{"compound": "dolomite-type BaTi(BO3)2", "space_group": "R-3", "method": "HSE06", "calculated E_g^dir [eV]": 4.24}
{"compound": "orthorhombic YTi2O5", "space_group": "Pmmn", "method": "r²SCAN", "calculated E_g^dir [eV]": 0.19}
{"compound": "monoclinic PaTe2At2", "space_group": "C2/m", "method": "HSE06", "calculated E_g^dir [eV]": 1.24}
{"compound": "AuF2", "space_group": "I4/mcm", "method": "r²SCAN", "calculated E_g^dir [eV]": 0.86, "calculated E_g^SOC [eV]": 0.55}